LDA predicts that InCuTi4N2 (P-6m2) has a unit cell volume (Z = 1) of 101.7 Å³ and a volume per atom of 12.71 Å³.

r2SCAN predicts that K5Mn2O12 (P-1) has a unit cell volume (19 atoms) of 309.3 Å³.

r2SCAN gives PdCu3 (Pmm2) a unit cell volume (Z = 1) of 49.88 Å³.

r2SCAN predicts that Ni2Se3S (P2/m) has a unit cell volume of 215.6 Å³ and a number of formula units Z of 2.

r2SCAN predicts that Li4F3 (P4/nmm) has a unit cell volume (14 atoms) of 152.6 Å³.

r²SCAN+D3(BJ)-ATM predicts that HgCd3S4 (R3m) has a unit cell volume (hexagonal axes) of 606.0 Å³ and a number of formula units Z of 3.

PET-OMAD-S (machine-learned potential) gives HgCdO2 (R-3m) a unit cell volume (hexagonal axes) of 195.7 Å³, a number of atoms in the cell of 12 and a volume per atom of 16.30 Å³.

PBEsol gives AuLaF6 (Fm-3m) (remark: doubtful) a unit cell volume of 680.8 Å³ and a number of atoms in the cell of 32.

r2SCAN predicts that TaON (Pmn21) has a unit cell volume (6 atoms) of 70.80 Å³.

r2SCAN predicts that Ru2ZrB2 (Fddd) has a unit cell volume of 537.2 Å³ and a number of formula units Z of 8.

PBEsol gives beta1-Ni3Si a unit cell volume of 41.46 Å³ and a number of atoms in the cell of 4.

MACE-MPA-0 (machine-learned potential) predicts that Sr2AlO3H (I4mm) has a unit cell volume (Z = 2) of 185.2 Å³.

r²SCAN+rVV10 predicts that antarcticite (CaCl2·6H2O) has a unit cell volume (21 atoms) of 201.8 Å³.

rVV10 predicts that 1T-CrTe2 (P-3m1) has a unit cell volume (Z = 1) of 80.39 Å³ and a volume per atom of 26.80 Å³.

r²SCAN+rVV10 gives Zn3MgTe4 (I-42m) a unit cell volume of 470.4 Å³, a number of formula units Z of 2 and a volume per atom of 29.40 Å³.

BLYP gives alpha-PbAlO4B a unit cell volume of 351.7 Å³ and a number of atoms in the cell of 28.

r²SCAN+rVV10 gives HgZn2Cl6 (C2/m) a unit cell volume (18 atoms) of 411.5 Å³.

PBEsol predicts that AlW2N (P63/mmc) has a unit cell volume (8 atoms) of 101.1 Å³.

PET-MAD-S 1.6 (machine-learned potential) predicts that GaPd2SrSi (P4/nmm) has a unit cell volume (10 atoms) of 192.0 Å³.

HSE06 gives SnSi4Ge5 (Imm2) a unit cell volume of 453.0 Å³, a number of formula units Z of 2 and a volume per atom of 22.65 Å³.

rigid-ion Morse (force field) gives SnGeSi2O8 (P3m1) a unit cell volume of 247.3 Å³ and a number of atoms in the cell of 12.

PBE+D3(BJ) predicts that ZrSSe (P3m1) has a unit cell volume of 69.25 Å³ and a number of formula units Z of 1.

r²SCAN+U predicts that Mn2Rb2HF5 (Cm) has a unit cell volume (Z = 4) of 601.2 Å³.

MACE-MPA-0 (machine-learned potential) predicts that BaNb2O6 (P4/mmm) has a unit cell volume of 133.3 Å³, a number of atoms in the cell of 9 and a volume per atom of 14.82 Å³.